DFT results

| crystal | symmetry | functional | reflectance at a wavelength of 450 nm [%] | reflectance at a wavelength of 550 nm [%] | reflectance at a wavelength of 633 nm [%] | reflectance at a wavelength of 650 nm [%] |
|---|---|---|---|---|---|---|
| DyAl2 | Fd-3m | r2SCAN | 57 | 65 | 62 | 60 |
| hexagonal LaPdAs | P6_3/mmc | r2SCAN | 38 | 47 | 51 | 52 |
| orthorhombic Y3Au2Zn3 | Cmcm | r2SCAN | 44 | 60 | 68 | 69 |
| hexagonal V4SnGeN2 | P-6m2 | r2SCAN | 45 | 48 | 52 | 55 |
| hexagonal Y3PtZn3Ge2 | P-62m | r2SCAN | 47 | 47 | 48 | 47 |
| orthorhombic NiRh2S4 | Imma | r2SCAN | 44 | 46 | 47 | 47 |
| orthorhombic La4MgAg3 | Pmmm | r2SCAN | 47 | 56 | 55 | 56 |
| monoclinic LaRhGa2 | P2_1/m | r2SCAN | 51 | 53 | 55 | 55 |
| cubic NiPdZn2 | Fm-3m | r2SCAN | 55 | 56 | 49 | 51 |
| ScAg4In | F-43m | r2SCAN | 67 | 68 | 71 | 72 |
| orthorhombic BaSrPdSi3 | Fmmm | r2SCAN | 34 | 33 | 37 | 38 |
| orthorhombic ScHfCu6 | Pmm2 | r2SCAN | 48 | 50 | 54 | 55 |
| NiPdGe2 | P21/m | r2SCAN | 53 | 55 | 55 | 55 |
| cubic Sc4Rh12P | Im-3m | r2SCAN | 52 | 52 | 59 | 60 |
| tetragonal SrMnBi2 | I4/mmm | r2SCAN+rVV10 | 39 | 35 | 34 | 35 |
| monoclinic Nb6W2Mo | C2/m | r2SCAN | 59 | 58 | 60 | 60 |
| tetragonal Sc2PtAl | P4/mmm | r2SCAN | 47 | 51 | 55 | 56 |
| CaThRh4 | F-43m | r2SCAN | 52 | 55 | 68 | 68 |
| cubic Sc6Zn23Ge | Fm-3m | r2SCAN | 53 | 54 | 60 | 60 |
| tetragonal Ti5Rh4Ga | P4/mmm | r2SCAN | 46 | 45 | 49 | 49 |
| tetragonal Sc2ZrZnC | P4/mmm | r2SCAN | 53 | 48 | 40 | 41 |
| orthorhombic Rh5Al2Si | Pbam | r2SCAN | 60 | 60 | 58 | 58 |
| rhombohedral La3MgZn4 | R-3m | r2SCAN | 61 | 67 | 65 | 64 |
| orthorhombic Ba2GaN | Pnma | r2SCAN+rVV10 | 31 | 30 | 28 | 27 |
| orthorhombic Nb2Zn3Ga3 | Pmmm | r2SCAN | 47 | 45 | 45 | 44 |
| monoclinic Ca5YTe6 | C2/m | r2SCAN+rVV10 | 24 | 19 | 16 | 16 |
| Ba2SrAl2Sn2 | Immm | r2SCAN | 46 | 44 | 44 | 44 |
| Ca2Ir2Ge | C2/c | r2SCAN | 43 | 43 | 40 | 40 |
| Sc5RhPd2 | Pbam | r2SCAN | 41 | 46 | 55 | 55 |
| trigonal CaIn6Sn2 | P-3m1 | r2SCAN | 82 | 84 | 84 | 84 |
| monoclinic Ag8Al2Sn | C2/m | r2SCAN | 66 | 68 | 72 | 72 |
| tetragonal CoNi2Pt | P4/mmm | r2SCAN | 67 | 68 | 67 | 66 |